First-principles data

crystal, space group, functional, calculated band-gap energy [eV]
In₂F₃, "C2/m, #12", DFT-HSE06, 1.72